## Zr-Cu-Al compound Zr₂Cu₃Al (P6₃/mmc)
DFT-r2SCAN results
ε2 at 0.5 eV excluding the intraband (Drude) term: 60
ε2 at 0.75 eV excluding the intraband (Drude) term: 44
ε2 at 1 eV excluding the intraband (Drude) term: 45
ε2 at 1.25 eV excluding the intraband (Drude) term: 37
ε2 at 1.5 eV excluding the intraband (Drude) term: 27
ε2 at 2 eV excluding the intraband (Drude) term: 19

## Hf-Ni-Al compound HfNi₆Al (P4/mmm)
DFT-r2SCAN results
ε2 at 0.5 eV excluding the intraband (Drude) term: 22
ε2 at 0.75 eV excluding the intraband (Drude) term: 32
ε2 at 1 eV excluding the intraband (Drude) term: 38
ε2 at 1.25 eV excluding the intraband (Drude) term: 43
ε2 at 1.5 eV excluding the intraband (Drude) term: 45
ε2 at 2 eV excluding the intraband (Drude) term: 34

## InSbS₂ (R3̄m)
r2SCAN+rVV10 results
ε2 at 3 eV excluding the intraband (Drude) term: 11
ε2 at 5 eV excluding the intraband (Drude) term: 8.8

## Ba-Cu compound Ba₂Cu₃ (R3̄m)
DFT-r2SCAN results
ε2 at 0.5 eV excluding the intraband (Drude) term: 48
ε2 at 0.75 eV excluding the intraband (Drude) term: 40
ε2 at 1 eV excluding the intraband (Drude) term: 27
ε2 at 1.25 eV excluding the intraband (Drude) term: 18
ε2 at 1.5 eV excluding the intraband (Drude) term: 11
ε2 at 2 eV excluding the intraband (Drude) term: 8.4